Calculated properties

We ran DFT-r2SCAN on Pd₂PtAu (space group R3m) and found that its shortest Au–Au distance is 2.79 Å, its shortest Pd–Pd distance is 2.79 Å and its shortest Pt–Pt distance is 2.79 Å.